{"compound": "L12 TiPd3", "method": "phonons alone in r2SCAN, at 300 K", "mean free path of electrons at 300 K in r2SCAN, with any correction for spin-orbit coupling [nm]": 38.5, "phonon-limited resistivity at 300 K in r2SCAN, with any correction for spin-orbit coupling [μΩ cm]": 12.84}